r2SCAN gives the (110) face of monoclinic Ca2Fe7O11 (calcium iron oxide) (C2/m) (terminated by Ca over FeO, from the bulk band edges) a surface IP of 3.17 eV.
r2SCAN gives rhombohedral intermetallic Zr2FeAl3 (R-3m) a bulk elastic modulus of 122 GPa.